DFT results

| Compound | Space group | Theory | Conventional cell volume [Å³] | Number of formula units Z | Volume per atom [Å³] |
|---|---|---|---|---|---|
| Al3Ga3N2As4 | P3m1 | HSE06 | 225.2 | 1 | 18.76 |